First-principles data

Crystal, Space group, Case, Method, Remark, Result
yttrium oxytelluride, I4/mmm, substitutional Co on the Y site, r2SCAN with HSE06 band edges, -, unpaired-electron count n_unp at a net charge of -1 3
Ba3Sc4O9, R-3m, "Sc-on-Ba antisite defect, site 6c at 0 0 0.42", r2SCAN with HSE06 band edges, -, unpaired-electron count n_unp at a net charge of +1 0.00; unpaired-electron count n_unp at a net charge of 0 1; unpaired-electron count n_unp at a net charge of -1 0.00
Ag2Al2Se3S, C2, S vacancy, r2SCAN with HSE06 band edges, -, unpaired-electron count n_unp at a net charge of +2 0.00; unpaired-electron count n_unp at a net charge of 0 0.00; unpaired-electron count n_unp at a net charge of -1 1
Li3Zn2SbO6, C2/m, "substitutional N on the O site, site 8j at 0.23 0.34 0.74", r2SCAN with HSE06 band edges, -, unpaired-electron count n_unp at a net charge of +1 2; unpaired-electron count n_unp at a net charge of 0 1; unpaired-electron count n_unp at a net charge of -1 0.00
Y2OS2, P2_1/c, "substitutional N on the S site, site 4e at 0.42 0.22 0.47", r2SCAN with HSE06 band edges, -, unpaired-electron count n_unp at a net charge of +3 0.00; unpaired-electron count n_unp at a net charge of +2 1; unpaired-electron count n_unp at a net charge of +1 0.00; unpaired-electron count n_unp at a net charge of -1 0.00
rubidium disulfide, P-62m, "substitutional Br on the S site, site 4h at 1/3 2/3 0.18", r2SCAN+rVV10 with HSE06 band edges, -, unpaired-electron count n_unp at a net charge of +1 0.00; unpaired-electron count n_unp at a net charge of 0 1; unpaired-electron count n_unp at a net charge of -1 0.00
Cu2TiSe3, C2/m, "Se vacancy, site 4i at 0.42 0 0.64", r2SCAN with HSE06 band edges, -, unpaired-electron count n_unp at a net charge of +2 0.00; unpaired-electron count n_unp at a net charge of +1 1; unpaired-electron count n_unp at a net charge of 0 0.00; unpaired-electron count n_unp at a net charge of -1 1
beta-Li3TaO4, C2/c, interstitial Li, r2SCAN with HSE06 band edges, -, unpaired-electron count n_unp at a net charge of +1 0.00; unpaired-electron count n_unp at a net charge of 0 1; unpaired-electron count n_unp at a net charge of -1 0.00
Li4TaNb3O12, R3, Nb-on-Ta antisite defect, r2SCAN with HSE06 band edges, further charges may be stable, unpaired-electron count n_unp at a net charge of +4 0.00; unpaired-electron count n_unp at a net charge of +3 1; unpaired-electron count n_unp at a net charge of 0 0.00
magnesium oxide, Fm-3m, Pt interstitial, r2SCAN with HSE06 band edges, further charges may be stable, unpaired-electron count n_unp at a net charge of +4 0.00; unpaired-electron count n_unp at a net charge of +2 0.00; unpaired-electron count n_unp at a net charge of +1 1; unpaired-electron count n_unp at a net charge of 0 0.00
CdZnGe2P4, I-4, "Sb on Ge's site, site 2d at 0 0.5 0.75", r2SCAN with HSE06 band edges, -, unpaired-electron count n_unp at a net charge of +1 0.00; unpaired-electron count n_unp at a net charge of 0 1; unpaired-electron count n_unp at a net charge of -1 0.00
PdSe, P42/mbc, "Mn on Pd's site, site 8h at 0.23 0.36 0", r2SCAN with HSE06 band edges, further charges may be stable, unpaired-electron count n_unp at a net charge of +1 4
Ag2CdSiSe2S2, C2, substitutional Eu on the Cd site, r2SCAN with HSE06 band edges, further charges may be stable, unpaired-electron count n_unp at a net charge of +1 6; unpaired-electron count n_unp at a net charge of 0 7
luzonite-type InGa3P4, -, P vacancy, r2SCAN with HSE06 band edges, -, unpaired-electron count n_unp at a net charge of +3 0.00; unpaired-electron count n_unp at a net charge of +1 0.00; unpaired-electron count n_unp at a net charge of 0 1; unpaired-electron count n_unp at a net charge of -1 0.00; unpaired-electron count n_unp at a net charge of -2 1; unpaired-electron count n_unp at a net charge of -3 0.00
aluminum molybdate, Pbcn, "Al-on-Mo antisite defect, site 8d at 0.15 0.1 0.38", r2SCAN with HSE06 band edges, further charges may be stable, unpaired-electron count n_unp at a net charge of -1 2; unpaired-electron count n_unp at a net charge of -2 1; unpaired-electron count n_unp at a net charge of -3 0.00
Re6Se7I4, R3c, "I vacancy, site 6a at 0 0 0.14", r2SCAN+rVV10 with HSE06 band edges, further charges may be stable, unpaired-electron count n_unp at a net charge of 0 1; unpaired-electron count n_unp at a net charge of -1 0.00
RbHfF5, Cmce, substitutional Ta on the Hf site, r2SCAN with HSE06 band edges, -, unpaired-electron count n_unp at a net charge of +1 0.00; unpaired-electron count n_unp at a net charge of 0 1
Ba3HfF10, Cmcm, "substitutional K on the Ba site, site 4c at 0 0.11 0.25", r2SCAN with HSE06 band edges, further charges may be stable, unpaired-electron count n_unp at a net charge of 0 1; unpaired-electron count n_unp at a net charge of -1 0.00
MgSeO4, Pnma, Li on Mg's site, r2SCAN with HSE06 band edges, -, unpaired-electron count n_unp at a net charge of +1 0.00; unpaired-electron count n_unp at a net charge of 0 1; unpaired-electron count n_unp at a net charge of -1 0.00
Ti2O(PO4)2, P-1, "substitutional vanadium on the Ti site, site 2i at 0.14 0.38 0.31", r2SCAN with HSE06 band edges, -, unpaired-electron count n_unp at a net charge of +1 0.00; unpaired-electron count n_unp at a net charge of 0 1; unpaired-electron count n_unp at a net charge of -1 2
DyPS4, I4_1/acd, "substitutional N on the S site, site 32g at 0.07 0.0 0.84", r2SCAN with HSE06 band edges, -, unpaired-electron count n_unp at a net charge of +3 0.00; unpaired-electron count n_unp at a net charge of +1 0.00; unpaired-electron count n_unp at a net charge of 0 1; unpaired-electron count n_unp at a net charge of -1 0.00
Li2In2SiSe6, Cc, "Li vacancy, site 4a at 0 0.1 0", r2SCAN+rVV10 with HSE06 band edges, further charges may be stable, unpaired-electron count n_unp at a net charge of 0 1; unpaired-electron count n_unp at a net charge of -1 0.00
Li2W2O7, P-1, "Zn on Li's site, site 2i at 0.14 0.5 0.77", r2SCAN with HSE06 band edges, further charges may be stable, unpaired-electron count n_unp at a net charge of +1 0.00; unpaired-electron count n_unp at a net charge of 0 1
RhSF, P3m1, interstitial S, r2SCAN+rVV10 with HSE06 band edges, further charges may be stable, unpaired-electron count n_unp at a net charge of 0 0.00; unpaired-electron count n_unp at a net charge of -1 1
kesterite Cu2ZnSnSe4, I-4, Sn on Zn's site, r2SCAN with HSE06 band edges, further charges may be stable, unpaired-electron count n_unp at a net charge of +2 0.00; unpaired-electron count n_unp at a net charge of +1 1
Ga3AlN4, Pm, "Mg on Ga's site, site 1a at 0.5 0 0.67", r2SCAN with HSE06 band edges, further charges may be stable, unpaired-electron count n_unp at a net charge of 0 1; unpaired-electron count n_unp at a net charge of -1 0.00
calcium thiocyanate, C2/c, S-on-N antisite defect, r2SCAN with HSE06 band edges, -, unpaired-electron count n_unp at a net charge of +1 0.00; unpaired-electron count n_unp at a net charge of 0 1; unpaired-electron count n_unp at a net charge of -1 0.00; unpaired-electron count n_unp at a net charge of -2 1; unpaired-electron count n_unp at a net charge of -3 0.00
BaAl2(P2O7)2, P-1, substitutional Ti on the Al site, r2SCAN with HSE06 band edges, -, unpaired-electron count n_unp at a net charge of +1 0.00; unpaired-electron count n_unp at a net charge of 0 1; unpaired-electron count n_unp at a net charge of -1 2; unpaired-electron count n_unp at a net charge of -2 1
SrC2O2N2, R3c, Y on Sr's site, r2SCAN with HSE06 band edges, -, unpaired-electron count n_unp at a net charge of +1 0.00; unpaired-electron count n_unp at a net charge of 0 1; unpaired-electron count n_unp at a net charge of -1 0.00
Hf3TiO8, I-42m, interstitial Hf, r2SCAN with HSE06 band edges, further charges may be stable, unpaired-electron count n_unp at a net charge of +4 0.00; unpaired-electron count n_unp at a net charge of +3 1; unpaired-electron count n_unp at a net charge of +2 0.00
CsOH·2H2O, Pca2_1, "substitutional K on the Cs site, site 4a at 0.15 0.4 0.39", r2SCAN with HSE06 band edges, -, unpaired-electron count n_unp at a net charge of +1 1; unpaired-electron count n_unp at a net charge of 0 0.00
AgAlO2, Pna21, Be on Al's site, r2SCAN with HSE06 band edges, further charges may be stable, unpaired-electron count n_unp at a net charge of 0 1; unpaired-electron count n_unp at a net charge of -1 0.00